Simulation summary

FrMoO₃F (Cmm2, orthorhombic) | r²SCAN+rVV10 | theoretical density 6.32 g/cm³
Tl8S3Cl2 (C2/m) | r²SCAN+rVV10 | theoretical density 7.53 g/cm³ | energy above the convex hull of competing phases 54 meV atom⁻¹ | cohesive energy 2.97 eV atom⁻¹